Computed values

Formula  Space group  Functional  Unit cell volume (2 atoms) [Å³]  Volume per atom [Å³]
B2 NiAl  Pm-3m, cubic  SCAN  23.21  11.60